Simulation summary

* ZnNiPdCa2 (Imm2, no. 44): HSE (remark: without LO-TO splitting) highest zone-center phonon 203 cm⁻¹
* La2N (P4/mmm): GGA-PBEsol (remark: without LO-TO splitting) highest zone-center phonon 260 cm⁻¹
* gamma-titanium aluminide: DFT-LDA (remark: without LO-TO splitting) highest zone-center phonon 319 cm⁻¹
* CrCsP2O7 (P21/c, no. 14): r2SCAN+U (remark: without LO-TO splitting) highest zone-center phonon 1257 cm⁻¹
* Zn2HgMg2Se5 (R3m, no. 160), +2% uniaxial deformation along [11-20]: HSE (remark: without LO-TO splitting) highest zone-center phonon 319 cm⁻¹
* CrAlMgO4 spinel (Imma, no. 74): r2SCAN+U (remark: without LO-TO splitting) highest zone-center phonon 721 cm⁻¹
* PtBa2O4 (Cmmm, no. 65): SevenNet-l3i5 (machine-learned potential) (remark: without LO-TO splitting) highest zone-center phonon 474 cm⁻¹
* Al2Ga3InP6 (P3m1, no. 156): PET-OMat-S (machine-learned potential) (remark: without LO-TO splitting) highest zone-center phonon 443 cm⁻¹
* ScHf3O2S2 (P3m1): SevenNet-0 (machine-learned potential) (remark: doubtful: it relaxed to a cell whose proportions differ from the given one's by over 8%; without LO-TO splitting) highest zone-center phonon 386 cm⁻¹
* Mn4NiO8 (C2/m, no. 12): r2SCAN+U (remark: without LO-TO splitting) highest zone-center phonon 646 cm⁻¹
* Ru2LaBa3O9 (P63/mmc, no. 194): r²SCAN (remark: has imaginary modes; without LO-TO splitting) highest zone-center phonon 778 cm⁻¹
* Cu2IrZn (P4/mmm): HSE (remark: without LO-TO splitting) highest zone-center phonon 233 cm⁻¹
* GaMnGe (P4/nmm, no. 129): PET-OMat-S (machine-learned potential) (remark: without LO-TO splitting) highest zone-center phonon 261 cm⁻¹
* ε-Ag3Sn (Pmmn), +1% biaxial strain in the (001) plane: r²SCAN (remark: without LO-TO splitting) highest zone-center phonon 146 cm⁻¹
* SnPbGe3Si3 (Pm): GGA-PBEsol (remark: without LO-TO splitting) highest zone-center phonon 386 cm⁻¹
* BiN2F5 (Immm): rVV10 (remark: without LO-TO splitting) highest zone-center phonon 2323 cm⁻¹